{"formula": "V4NiS8", "sg": "P-1", "xc": "hybrid DFT (HSE06)", "electron mass in the lightest direction [m_e]": 0.97, "electron mass in the heaviest direction [m_e]": 15, "hole mass in the lightest direction [m_e]": 0.58}
{"formula": "Cu2HgSnTe2S2", "sg": "C2", "xc": "HSE06 + spin-orbit coupling", "electron mass in the lightest direction [m_e]": 0.089, "electron mass in the heaviest direction [m_e]": 0.11, "electron density of states mass [m_e]": 0.087, "effective density of conduction states at 300 K [per cm³]": 6.4e+17, "hole mass [m_e]": 0.63, "hole mass in the lightest direction [m_e]": 0.46}